Calculated properties

DFT (PBEsol) gives monoclinic AgZn2GaS2Se2 [No. 8] a mean distance from Zn to its 4 nearest neighbours of 2.412 Å.